Q: What does PET-MAD-S 1.6 (machine-learned potential) give for tetragonal Zn2MgO3 [I-4m2]?
A: The volume of the unit cell is 141.6 Å³ and the number of formula units Z is 2.